Crystal	Space group	Functional	Result
HBr phase III	Cmc21, no. 36	HSE06+D3	unit-cell volume 200.3 Å³; number of formula units Z 4
Co1 Cu1 Ni1 Pt3	P-6, no. 174	DFT-r2SCAN	unit-cell volume 81.66 Å³; number of atoms in the cell 6; volume per atom 13.61 Å³
Be3 Cu2 Zr1	Cmmm, no. 65	DFT-r2SCAN	unit-cell volume 138.7 Å³; number of formula units Z 2
C1 Cd1 Ni2 Ru1	P4/mmm, no. 123	DFT-HSE06	unit-cell volume 59.62 Å³; number of atoms in the cell 5; volume per atom 11.93 Å³
Fe3 Ni1	Pm-3n, no. 223	PET-OMat-S (machine-learned potential)	unit-cell volume (Z = 2) 93.20 Å³
Ag1 B1 O4 Zn2	I-42m, no. 121	DFT-r2SCAN	unit-cell volume (Z = 2) 166.4 Å³; volume per atom 10.40 Å³
Fe3 Ir1 Ti4	P4/mmm, no. 123	PET-OMat-S (machine-learned potential)	unit-cell volume 107.9 Å³; number of formula units Z 1; volume per atom 13.49 Å³
RuRh4Al5	P4/mmm	MS0	unit-cell volume 131.4 Å³; number of formula units Z 1; volume per atom 13.14 Å³